Computed values

Compound	Symmetry	Functional	Result	expt.
KSb	P2_1/c	r²SCAN and r²SCAN+rVV10	optical permittivity ε_opt 7.24; ionic permittivity 2.90; n 2.69; optical anisotropy Δn 0.692; sub-bandgap reflectance 0.210; electronic dipole polarizability 12.1 Å³ per formula unit	-
double perovskite Sr2ErMoO6	-	r²SCAN+U and HSE06	optical permittivity ε_opt 4.48; ionic permittivity 22.2; n 2.12; optical anisotropy Δn 0.033; sub-bandgap reflectance 0.128; electronic dipole polarizability 17.6 Å³ per formula unit	-
pyrope (Mg3Al2Si3O12)	-	DFT (r2SCAN)	optical permittivity ε_opt 2.91; ionic permittivity 10.2; n 1.71; optical anisotropy Δn 0.000; sub-bandgap reflectance 0.068; electronic dipole polarizability 17.4 Å³ per formula unit	refractive index 1.714 (garnet, at 589 nm)
Zr3O3N2	Cmc2_1	DFT (r2SCAN)	optical permittivity ε_opt 5.44; ionic permittivity 13.6; n 2.33; optical anisotropy Δn 0.131; sub-bandgap reflectance 0.160; electronic dipole polarizability 16.4 Å³ per formula unit	-
β-GaO(OH)	-	hybrid DFT (HSE06)	optical permittivity ε_opt 3.52; n 1.88; optical anisotropy Δn 0.013; sub-bandgap reflectance 0.093; electronic dipole polarizability 3.43 Å³ per formula unit	GaO(OH) (Pnma): refractive index 1.827 (at 589 nm)
Cs3CdBr5	I4/mcm	r²SCAN and r²SCAN+rVV10	optical permittivity ε_opt 2.90; ionic permittivity 3.71; n 1.70; optical anisotropy Δn 0.010; sub-bandgap reflectance 0.068; electronic dipole polarizability 32.5 Å³ per formula unit	-
Cs2NaC6N9	P63/m	hybrid DFT (HSE06)	optical permittivity ε_opt 2.49; n 1.58; optical anisotropy Δn 0.326; sub-bandgap reflectance 0.050; electronic dipole polarizability 24.8 Å³ per formula unit	-
Pd2HfF8	C2/m	hybrid DFT (HSE06)	optical permittivity ε_opt 2.77; n 1.66; optical anisotropy Δn 0.148; sub-bandgap reflectance 0.062; electronic dipole polarizability 13.6 Å³ per formula unit	-
Co4SnS8	F-43m	DFT (r2SCAN)	optical permittivity ε_opt 13.4; ionic permittivity 0.72; n 3.65; optical anisotropy Δn 0.000; sub-bandgap reflectance 0.325; electronic dipole polarizability 44.4 Å³ per formula unit	-
CaAgInF6	P4_2nm	DFT (r2SCAN)	optical permittivity ε_opt 2.29; ionic permittivity 4.18; n 1.51; optical anisotropy Δn 0.029; sub-bandgap reflectance 0.042; electronic dipole polarizability 10.2 Å³ per formula unit	-
Rb4CdBr6	R-3c	r²SCAN and r²SCAN+rVV10	optical permittivity ε_opt 2.83; ionic permittivity 2.94; n 1.68; optical anisotropy Δn 0.001; sub-bandgap reflectance 0.065; electronic dipole polarizability 35.3 Å³ per formula unit	-
PbSe3	P2_1/m	r²SCAN and r²SCAN+rVV10	optical permittivity ε_opt 16.7; ionic permittivity 14.4; n 4.09; optical anisotropy Δn 0.807; sub-bandgap reflectance 0.368; electronic dipole polarizability 23.7 Å³ per formula unit	-
BaSb2B2O7	R32	DFT (r2SCAN)	optical permittivity ε_opt 3.96; ionic permittivity 9.48; n 1.99; optical anisotropy Δn 0.259; sub-bandgap reflectance 0.110; electronic dipole polarizability 19.6 Å³ per formula unit	-
Sr6MnIn(BO3)6	P-1	hybrid DFT (HSE06)	optical permittivity ε_opt 3.12; n 1.77; optical anisotropy Δn 0.067; sub-bandgap reflectance 0.077; electronic dipole polarizability 38.1 Å³ per formula unit	-
TeOF2	P2_1	hybrid DFT (HSE06)	optical permittivity ε_opt 3.13; n 1.77; optical anisotropy Δn 0.043; sub-bandgap reflectance 0.077; electronic dipole polarizability 5.79 Å³ per formula unit	-
LaAg(CO3)2	C2/c	hybrid DFT (HSE06)	optical permittivity ε_opt 2.93; n 1.71; optical anisotropy Δn 0.144; sub-bandgap reflectance 0.069; electronic dipole polarizability 12.8 Å³ per formula unit	-
CaSc2S4	Cmcm	hybrid DFT (HSE06)	optical permittivity ε_opt 6.26; n 2.50; optical anisotropy Δn 0.045; sub-bandgap reflectance 0.184; electronic dipole polarizability 22.1 Å³ per formula unit	-
BaGaAlS4	P4/nbm	r²SCAN and r²SCAN+rVV10	optical permittivity ε_opt 4.39; ionic permittivity 3.41; n 2.10; optical anisotropy Δn 0.132; sub-bandgap reflectance 0.125; electronic dipole polarizability 22.5 Å³ per formula unit	-
Ni2SiO4 olivine	-	hybrid DFT (HSE06)	optical permittivity ε_opt 3.52; n 1.88; optical anisotropy Δn 0.056; sub-bandgap reflectance 0.093; electronic dipole polarizability 7.74 Å³ per formula unit	refractive index 1.987 (orthorhombic, at 589 nm, middle principal value)
MnSb3(PO4)6	P1	hybrid DFT (HSE06)	optical permittivity ε_opt 2.79; n 1.67; optical anisotropy Δn 0.037; sub-bandgap reflectance 0.063; electronic dipole polarizability 39.5 Å³ per formula unit	-
Ag2GaBS4	I-4	hybrid DFT (HSE06)	optical permittivity ε_opt 6.14; n 2.48; optical anisotropy Δn 0.076; sub-bandgap reflectance 0.181; electronic dipole polarizability 22.6 Å³ per formula unit	-
CaGa4O7	C2/c	DFT (r2SCAN)	optical permittivity ε_opt 3.15; ionic permittivity 6.89; n 1.78; optical anisotropy Δn 0.043; sub-bandgap reflectance 0.078; electronic dipole polarizability 16.2 Å³ per formula unit	-
C14H10O6U	C2/m	hybrid DFT (HSE06)	optical permittivity ε_opt 2.92; n 1.71; optical anisotropy Δn 0.297; sub-bandgap reflectance 0.069; electronic dipole polarizability 30.5 Å³ per formula unit	-
ZrPN3	C2/c	DFT (r2SCAN)	optical permittivity ε_opt 6.62; ionic permittivity 13.9; n 2.57; optical anisotropy Δn 0.189; sub-bandgap reflectance 0.194; electronic dipole polarizability 8.59 Å³ per formula unit	-